Computed values

## Ag2SnGeS4 (Pmn21), Sb on Sn's site
r2SCAN with HSE06 band edges results
zero phonon line (hole capture at charge 0): 1.33 eV
relaxation energy (hole capture at charge 0): 0.60 eV
mean phonon energy (hole capture at charge 0): 19 meV
lower bound on the Huang Rhys factor (hole capture at charge 0): 32.2
classical barrier to nonradiative capture (hole capture at charge 0): 0.23 eV
emission peak if radiative (hole capture at charge 0): 0.74 eV

## C-type Sc2O3, Si incorporated on the O sublattice (Si_{O}), under the most favorable growth conditions for the defect
r2SCAN with HSE06 band edges results
remark: further charges may be stable
formation energy with Fermi level at valence band top (charge +4): -9.63 eV
formation energy with Fermi level at valence band top (charge +3): -6.10 eV
formation energy with Fermi level at valence band top (charge +2): -2.37 eV
formation energy with Fermi level at valence band top (charge +1): 1.47 eV
formation energy with Fermi level at valence band top (charge 0): 4.90 eV
formation energy with Fermi level at valence band top (charge -1): 9.54 eV

## Pr2Ni7P4 (Pmn2_1, No. 31)
DFT (r2SCAN) results
states at the Fermi level per eV per atom of its element (Pr 5d): 0.53
states at the Fermi level per eV per atom of its element (Ni 3d): 0.58
states at the Fermi level per eV per atom of its element (P 3p): 0.30

## BiMgO2F (P4mm, No. 99)
DFT (r2SCAN) results
remark: signs depend on the cell's orientation
second-harmonic coefficient (d33): -5.03 pm/V
second-harmonic coefficient (d31): 2.93 pm/V

## Sb3AsTe6 (P21/m)
r2SCAN+D4 results
barrier to sliding: 18.41 meV/Å²
barrier to sliding, at the harder gap if there are two: 18.41 meV/Å²

## ScRh4Si2 (P4_2/mnm, No. 136)
DFT (r2SCAN) results
magnetic moment: 0.00 μB per atom

## Mn4AuAlC2 (P-6m2)
DFT (r2SCAN) results
absorption of a small sphere in water (400 to 700 nm): 14 μm²/μm³
absorption of a small sphere in water (700 to 1350 nm): 4.4 μm²/μm³

## SnNb3S6 (P6_3/mcm, No. 193)
DFT (r2SCAN) results
states at Fermi level with spin-orbit coupling: 0.29 per eV per atom

## Ge5SSe3Te (I4mm, No. 107)
MACE-MPA-0 (machine-learned potential) results
lowest optical phonon at the zone centre (negative if imaginary): -99.38 cm⁻¹

## Tl (P6_3/mmc, No. 194)
DFT (r2SCAN) results
mean Bader basin volume (Tl): 30.1 Å³

## Ta3B2 (P4/mbm, No. 127), -3% equibiaxial strain in (110)
SG4 results
volume: 11.9 Å³ per atom

## chalcopyrite MgGeP2, -2% equibiaxial strain in (100)
DFT (PBEsol) results
lowest optical phonon at the zone centre (negative if imaginary): 93.53 cm⁻¹